First-principles data

Crystal; Symmetry; Theory; Remark; Result
SrAgBiSe3; P21/m; r2SCAN; -; "conventional cell volume 331.1 Å³; number of atoms in the cell 12; volume per atom 27.59 Å³"
Zr2CS; P-6m2, hexagonal; r2SCAN; -; "conventional cell volume (8 atoms) 124.1 Å³; volume per atom 15.51 Å³"
CaPdCd2; Cmcm, orthorhombic; r2SCAN; -; conventional cell volume (16 atoms) 355.2 Å³
CaSnPbTe3; Imm2; r2SCAN+SOC; -; "conventional cell volume 401.5 Å³; number of atoms in the cell 12"
CaC2-III; C2/m; r2SCAN+rVV10; -; conventional cell volume (12 atoms) 191.5 Å³
Ti2V4Ga3N3; C2/c; r2SCAN; -; "conventional cell volume 581.8 Å³; number of formula units Z 4; volume per atom 12.12 Å³"
wakefieldite (CeVO4); -; B3LYP; -; conventional cell volume (Z = 4) 364.3 Å³
Cs2In2(Te4O10)(TeO3)2; P-1, triclinic; revPBE+D3; -; "conventional cell volume 476.1 Å³; number of formula units Z 1"
TaAlCo4Mo2; P-4m2, tetragonal; r2SCAN; -; "conventional cell volume 102.3 Å³; number of formula units Z 1; volume per atom 12.79 Å³"
Cs2CaScI6; P-6m2; r2SCAN; -; "conventional cell volume (20 atoms) 885.4 Å³; volume per atom 44.27 Å³"
Bi4O5S; Pbcn, orthorhombic; r2SCAN+rVV10; -; "conventional cell volume 1436 Å³; number of atoms in the cell 80"
In4(P2S6)3; P21/c, monoclinic; r2SCANh; -; "conventional cell volume 1319 Å³; number of formula units Z 2"
δ′-NbN; P63/mmc; PBE; -; "conventional cell volume 42.93 Å³; number of atoms in the cell 4; volume per atom 10.73 Å³"
NaFeCmWO6; P21, monoclinic; r2SCAN+U; -; "conventional cell volume 240.2 Å³; number of atoms in the cell 20; volume per atom 12.01 Å³"
ScZr2; I4/mmm, tetragonal; optB86b-vdW; -; "conventional cell volume (Z = 2) 136.8 Å³; volume per atom 22.80 Å³"
ordered W0.5Mo0.5O3; Cmmm, orthorhombic; PBE; -; "conventional cell volume 732.1 Å³; number of atoms in the cell 48; volume per atom 15.25 Å³"
CuBe3AlO5; P63mc, hexagonal; r2SCAN+U; -; "conventional cell volume 160.2 Å³; number of formula units Z 2; volume per atom 8.010 Å³"
Fe3Si; Pm-3n; r2SCAN; -; "conventional cell volume 93.20 Å³; number of atoms in the cell 8"
Sr3ZnGa3Si2; P-62m, hexagonal; revTPSS; -; "conventional cell volume 203.7 Å³; number of formula units Z 1; volume per atom 22.64 Å³"
Ni8Al2Si; Cmmm, orthorhombic; r2SCAN; -; conventional cell volume (44 atoms) 476.5 Å³
Fe; Fm-3m; r2SCAN+rVV10; doubtful; "conventional cell volume 39.47 Å³; number of atoms in the cell 4"
Fe3AlSi2; P4/mmm, tetragonal; PET-OMat-S (machine-learned potential); -; "conventional cell volume (6 atoms) 65.14 Å³; volume per atom 10.86 Å³"
Mn5Si; Cmmm, orthorhombic; r2SCAN; -; "conventional cell volume 158.4 Å³; number of atoms in the cell 12; volume per atom 13.20 Å³"
AsTaTe4; Cmmm, orthorhombic; PBE; -; "conventional cell volume 375.0 Å³; number of atoms in the cell 12"
chalcopyrite AgGaTe2; -; HSEsol; -; conventional cell volume (16 atoms) 475.5 Å³
VW2Si6; Immm, orthorhombic; PET-OMat-S (machine-learned potential); -; conventional cell volume (Z = 2) 241.8 Å³
Ca2MgAsClI2; Pm, monoclinic; PET-MAD-S 1.6 (machine-learned potential); -; "conventional cell volume 257.9 Å³; number of atoms in the cell 7"
inverse Heusler Mn2NiGa; F-43m, cubic; HSEsol; -; "conventional cell volume 217.8 Å³; number of formula units Z 4; volume per atom 13.61 Å³"
GeSi2O6; C2, monoclinic; PBE; -; conventional cell volume (Z = 2) 245.8 Å³
K4MgI6; R-3c, rhombohedral; r2SCAN+rVV10; -; conventional cell volume (hexagonal axes, Z = 6) 2619 Å³
BiBPAs; R3m, rhombohedral; PBEsol; -; "conventional cell volume (hexagonal axes) 250.3 Å³; number of formula units Z 3"
HgP2; Pna21, orthorhombic; r2SCAN+rVV10; -; conventional cell volume (Z = 4) 272.6 Å³